Calculated properties

r²SCAN gives a double perovskite strontium aluminum niobate(210) slab a surface energy σ of 1.50 J m⁻².
GGA-PBEsol gives a TiCuAl4(116) slab (I4/mmm) a surface energy σ of 1.15 J m⁻².
r²SCAN+rVV10 predicts that a Ba2PdP3(010) slab (P2_1/c) (P-terminated, with PdP2 beneath) has a surface energy σ of 0.94 J m⁻².
r²SCAN+rVV10 gives a CdGaSbTe(10-14) slab (R3m) a surface energy σ of 0.62 J m⁻².
r²SCAN+D3(BJ)-ATM gives the (001) surface of tetragonal Na3SbS4 (P-421c) (10.8 Å film) a surface energy σ of 0.38 J m⁻².
r²SCAN gives the (111) surface of Mo3Sb7 (Im-3m) a surface energy σ of 0.91 J m⁻².
r²SCAN gives an yttrium orthoscandate(121) slab (Pnma) (O-terminated, with 2 O, O and O beneath) a surface energy σ of 1.37 J m⁻².
r²SCAN+U gives a ZnMnSi2O6(100) slab (C2/c) (O-terminated, with O, Si, a half-occupied layer of O and ZnMn beneath) a surface energy σ of 0.91 J m⁻².
r²SCAN predicts that a Cd3NiCr8S16(011) slab (Cc) (remark: may be polar) has a surface energy σ of 0.91 J m⁻².
r²SCAN predicts that the (100) surface of CdSe (P42/mnm) (11.1 Å film) has a surface energy σ of 0.24 J m⁻².
r²SCAN predicts that a SrWN3(010) slab (C2/m) has a surface energy σ of 1.00 J m⁻².
r²SCAN predicts that a Li2MgGa4(0001) slab (P6_3/mmc) has a surface energy σ of 0.71 J m⁻².